Within r²SCAN+rVV10, Mg (0001) grown on LaSb (100) is found to have a work of separation of 0.878 J/m2, a shortest distance across the interface of 2.88 Å and a contact potential across the interface of -0.0241 eV.
Within r²SCAN+rVV10, a film of CuAu (101) on Li3PO4 (110) (remark: this method failed a lab check: a work of adhesion's change between two substrates) is found to have a work of separation of 0.56 J/m2, an adhesion work (no more than twice the surface energy of the metal) of 0.56 J/m2 and a contact angle of 127 deg.
Within r²SCAN+rVV10, Ta3N5 (001) grown on NaCl (100) is found to have a work of separation of 0.655 J/m2, a shortest distance across the interface of 2.37 Å and a potential step due to the interface dipole of 0.378 eV.
Au(111) on MgB2(10−11) (aluminium diboride structure) was studied in r²SCAN+rVV10 (remark: this method failed its lab check), where its work of separation equals 2.19 J/m2, its adhesion work (no more than twice the surface energy of the metal) equals 2.19 J/m2 and its contact angle equals 38 deg.